{"formula": "K4ICl3", "sg": "#221", "xc": "PBEsol", "conventional cell volume [Å³]": 274.7, "number of formula units Z": 1, "volume per atom [Å³]": 34.34}
{"formula": "RbYOS", "sg": "#25", "xc": "r2SCAN", "unit cell volume [Å³]": 113.7, "number of formula units Z": 1, "volume per atom [Å³]": 28.43}
{"formula": "Ni2PdSn", "sg": "#123", "xc": "LDA", "unit cell volume (Z = 1) [Å³]": 52.96}
{"formula": "Ba2HgAs2", "sg": "#36", "xc": "PBEsol", "unit cell volume (20 atoms) [Å³]": 628.5}
{"formula": "HfZrO4", "sg": "P21", "xc": "r2SCAN", "volume of the conventional unit cell (12 atoms) [Å³]": 140.0, "volume per atom [Å³]": 11.67}
{"formula": "GaSbCl3I3", "sg": "#143", "xc": "MACE-MPA-0+D3(BJ) (machine-learned potential)", "unit cell volume (Z = 1) [Å³]": 276.5}
{"formula": "NaAlF5", "sg": "#15", "xc": "r2SCAN", "unit-cell volume (Z = 4) [Å³]": 367.1}
{"formula": "PrRuGe", "sg": "#129", "xc": "r2SCAN", "unit cell volume (6 atoms) [Å³]": 129.2, "volume per atom [Å³]": 21.53}
{"formula": "Cd5HgS5Se", "sg": "#156", "xc": "r2SCAN", "conventional cell volume (12 atoms) [Å³]": 312.7, "volume per atom [Å³]": 26.06}
{"formula": "Li4Co3O2(PO4)2", "sg": "C2", "xc": "r2SCAN+U", "conventional cell volume (Z = 2) [Å³]": 416.5}
{"formula": "half-Heusler lithium zinc phosphide", "xc": "PBE", "cell volume (12 atoms) [Å³]": 189.9}
{"formula": "ZrTiSiGe", "sg": "#6", "xc": "PBE", "unit cell volume [Å³]": 135.9, "number of formula units Z": 2}
{"formula": "W3Ni", "sg": "#72", "xc": "r2SCAN", "conventional cell volume [Å³]": 1396, "number of formula units Z": 24}
{"formula": "Ta2Nb4As3Sb3", "sg": "#8", "xc": "PBEsol", "cell volume V (24 atoms) [Å³]": 454.2}
{"formula": "Zn3GaAlS6", "sg": "R3m", "xc": "r2SCAN", "volume of the unit cell (hexagonal axes) [Å³]": 641.6, "number of atoms in the cell": 33}
{"formula": "Ba4Li3AgP4", "sg": "#44", "xc": "PET-OMat-S+D3(BJ) (machine-learned potential)", "unit-cell volume (Z = 2) [Å³]": 597.6}